DFT results

Hf4GaGeB2 [Amm2] was studied in r2SCAN meta-GGA, where its volume of the unit cell (Z = 2) equals 276.1 Å³ and its volume per atom equals 17.26 Å³.

Within HSE06 hybrid DFT, GdLiO2 [#14] is found to have a volume of the unit cell of 183.8 Å³ and a number of atoms in the cell of 16.

Rb2N2O3S3 [#6] was studied in DFT (PBEsol), where its volume of the unit cell (Z = 1) equals 217.9 Å³.

Ba2CN2Br2 [#12] was studied in HSE06 hybrid DFT, where its volume of the unit cell (Z = 2) equals 377.5 Å³ and its volume per atom equals 26.97 Å³.

Ce5Hf2O12 [C2/m] was studied in r2SCAN meta-GGA, where its volume of the unit cell equals 575.3 Å³, its number of atoms in the cell equals 38 and its volume per atom equals 15.14 Å³.

Within rev-vdW-DF2, perovskite ZrBaS3 [#62] is found to have a volume of the unit cell (20 atoms) of 495.6 Å³.

Cu2NiPt [#119] was studied in r2SCAN meta-GGA, where its volume of the unit cell equals 98.01 Å³ and its number of formula units Z equals 2.

CdZnHgMgTe4 [#8] was studied in DFT (PBEsol), where its volume of the unit cell equals 518.8 Å³ and its number of formula units Z equals 2.